Simulation summary

LaNiSnSi in Cmcm, no. 63 was studied in r²SCAN, where its cell volume V (16 atoms) equals 332.4 Å³ and its volume per atom equals 20.78 Å³.
Within GGA-PBEsol, Be4SeO3 in P-43m, no. 215 is found to have a unit cell volume (8 atoms) of 72.86 Å³.
KTaO3 in Pm-3m, no. 221 was studied in r2SCAN+rVV10, where its unit cell volume (Z = 1) equals 63.10 Å³ and its volume per atom equals 12.62 Å³.
Within PET-OMAD-S (machine-learned potential), Sr3Bi2O8 in R-3m, no. 166 is found to have a unit cell volume (hexagonal axes) of 650.8 Å³ and a number of formula units Z of 3.